* CsCu2Sc3Te6 (C2/m): r²SCAN+rVV10 CBM effective mass 0.64 m₀
* C10H9BrClNO2 (P21), under 4 GPa: r²SCAN+D3(BJ) CBM effective mass 2.45 m₀
* PbGaIO6 (P312): r2SCAN meta-GGA CBM effective mass 0.55 m₀
* Sr4Po3S (Pm-3m): GGA-PBEsol CBM effective mass 0.33 m₀